Calculated properties

According to a hydrogen-like model (on r²SCAN+rVV10's band mass), Na_Hg in Ag2HgGeSe2S2 (C2, #5) (remark: a hydrogen-like estimate) has an acceptor ionization energy ΔEA from the valence band edge of 0.04 eV and a depth of the deepest CTL from the closest band edge of 0.04 eV.
At the r²SCAN level, SrYAgS3 (P21/m) shows a G of 29.9 GPa, a Young's modulus of 76.1 GPa, a Poisson ratio (ν) of 0.27, a ρ of 4.43 g/cm^3, a bulk modulus (K) of 53.9 GPa and a universal anisotropy index (5G_V/GR + KV/KR − 6) of 0.47.
According to r²SCAN+rVV10, LiAgAl2Sn2Se8 (Imm2, #44) (+1.5% uniaxial strain along [001], other dimensions held) has an energy difference ΔE with respect to the unstrained lattice of 1.235 meV per atom and a σ_uniaxial (tensile > 0) of 1.149 GPa.
At the r²SCAN with HSE06 band edges level, v_Cu in stannite CuZn2GaSe4 (I-42m, #121) shows a (0/-1) thermodynamic transition level above the valence band edge of 0.06 eV and a (0/-1) thermodynamic transition level below the conduction band edge of 1.74 eV.
According to GLLB-SC, Ba3Sr3Bi2N2 (P63/mmc, #194) has a calculated Eg,dir − Eg (GLLB-SC) of 0.00 eV.
At the r²SCAN level, Mg4SSe2Te (Pmm2, #25) shows a min. optical phonon freq. at Γ (imag. as negative) of 53.36 cm-1.
At the r²SCAN level, Fe3Co2Ir4 (C2/m, #12) shows a largest local spin moment inside an integration sphere of 3.12 μB.
According to r²SCAN, CaAu2O4 (I41/a, #88) has a mean on-site interatomic force constant (IFC) for Ca of 92 N/m, a mean on-site interatomic force constant (IFC) for Au of 481 N/m and a mean on-site interatomic force constant (IFC) for O of 223 N/m.
At the OFR2 level, Mg2Sn5S5Se2 (R3m) (-2.4% biaxial strain in the (10-10) plane) shows an average DOS within approximately ±0.4 eV of the Fermi level of 0.063 states/eV per atom.
According to vdW-DF3-opt2, WC-type NbN (P-6m2) has a min. optical phonon freq. at Γ (imag. as negative) of 517.9 cm-1.
At the r²SCAN + spin-orbit coupling level, valence-band holes in Bi4SnTe7 (P-3m1, #164) (remark: The undoped crystal's own electrons and holes change the coefficient by 10 μV/K or more up to 10¹⁹ per cm³ at 300 K, up to 10²⁰ at 600 K and up to 10²⁰ at 900 K, and the second set's often at heavier doping and lower temperature too. Those values, of which some even have their sign reversed, hang on the gap, and on giving electrons and holes the same relaxation time. r2SCAN usually makes a gap too narrow. HSE06 gives these bands a gap of 0.06 eV) shows a thermopower at 900 K for a doping level of 1e+21 cm⁻³ of 72 μV K⁻¹.
According to r²SCAN, ordered Hf0.25Zr0.75C (Pm-3m, #221) has a G of 177 GPa and a Young's modulus of 425 GPa.